formula; symmetry; method; result
Mg11Ba; I41/amd; r²SCAN; mean Bader charge on barium atoms 1.13 e
In3Ni12V; P4/mmm; r²SCAN; "mean Bader charge on vanadium atoms 1.16 e; mean Bader charge on nickel atoms -0.23 e; mean Bader charge on indium atoms 0.54 e"
Y12Ru3In2; I4/mmm; r²SCAN; "mean Bader charge on yttrium atoms 1.16 e; mean Bader charge on ruthenium atoms -3.04 e; mean Bader charge on indium atoms -2.39 e"
NiTeO2; P1; r2SCAN+U; "mean Bader charge on nickel atoms 1.17 e; mean Bader charge on tellurium atoms 1.28 e; mean Bader charge on oxygen atoms -1.22 e"
CuSc3; Immm; r²SCAN; mean Bader charge on copper atoms -2.27 e
C14H17N5; P-1; r2SCAN+rVV10; "mean Bader charge on carbon atoms 0.27 e; mean Bader charge on hydrogen atoms 0.10 e; mean Bader charge on nitrogen atoms -1.10 e"
Pd2PtCu4; Immm; r²SCAN; "mean Bader charge on palladium atoms -0.22 e; mean Bader charge on platinum atoms -0.57 e; mean Bader charge on copper atoms 0.25 e"
TaSc2Ba3O9; P-3m1; r²SCAN; "mean Bader charge on barium atoms 1.58 e; mean Bader charge on scandium atoms 2.09 e; mean Bader charge on tantalum atoms 2.98 e; mean Bader charge on oxygen atoms -1.32 e"
KRaBP2O8; Cc; r²SCAN; "mean Bader charge on potassium atoms 0.90 e; mean Bader charge on radium atoms 1.74 e; mean Bader charge on boron atoms 2.46 e; mean Bader charge on phosphorus atoms 3.87 e; mean Bader charge on oxygen atoms -1.60 e"
BiIn2Y; P4/mmm; r2SCAN+rVV10; "mean Bader charge on yttrium atoms 1.53 e; mean Bader charge on indium atoms -0.36 e; mean Bader charge on bismuth atoms -0.81 e"
HfZnN2; I-42d; r²SCAN; "mean Bader charge on zinc atoms 1.08 e; mean Bader charge on hafnium atoms 2.30 e; mean Bader charge on nitrogen atoms -1.69 e"
Zn3RuZr4; P4/mmm; r²SCAN; "mean Bader charge on zirconium atoms 1.25 e; mean Bader charge on ruthenium atoms -1.71 e; mean Bader charge on zinc atoms -1.09 e"
UY2Li2Se6; C2/m; r2SCAN+rVV10; "mean Bader charge on lithium atoms 0.91 e; mean Bader charge on yttrium atoms 1.95 e; mean Bader charge on uranium atoms 1.99 e; mean Bader charge on selenium atoms -1.28 e"
BiAu2La2; P4/mbm; r2SCAN+rVV10; "mean Bader charge on lanthanum atoms 1.56 e; mean Bader charge on gold atoms -1.22 e; mean Bader charge on bismuth atoms -0.68 e"
PdAgF4; I4/mcm; r²SCAN; "mean Bader charge on silver atoms 0.98 e; mean Bader charge on palladium atoms 1.52 e; mean Bader charge on fluorine atoms -0.62 e"
Ba3Pt8Au; R3m; r²SCAN; "mean Bader charge on barium atoms 1.27 e; mean Bader charge on platinum atoms -0.45 e; mean Bader charge on gold atoms -0.17 e"